rhombohedral cesium thallium silver fluoride (Cs₂Tl₃AgF₁₂) (R3̄m, No. 166) was studied in r2SCAN meta-GGA, where its energy above hull (E_hull) equals 46 meV atom⁻¹, its cohesive energy equals 3.32 eV atom⁻¹, its mass per unit volume equals 5.60 g cm⁻³ and its E_form (SOC) equals -2.128 eV atom⁻¹.